With DFT-r2SCAN, we obtain for AlCl3 (R-3c) a vertical energy gap from the conduction band edge to the next band up of 2.99 eV, a smallest energy separation to the next band among states near the valence band maximum of 0.02 eV, a smallest principal effective mass of holes of 0.56 mₑ, an effective hole mass m_h* along the direction of largest mass of 3.62 mₑ, a depth of the highest opposite-spin valence state below the valence band maximum of 0.00 eV and a splitting between the top two valence bands at the VBM of 0.18 eV.